| Compound | Symmetry | Theory | Remark | Energy of mixing from CaAgBi and PbAgBi in the P63mc structure [meV/atom] |
|---|---|---|---|---|
| CaPbAg2Bi2 | Cm, monoclinic | optB86b-vdW | doubtful: it includes the strain energy of another functional's geometry | 8.158 |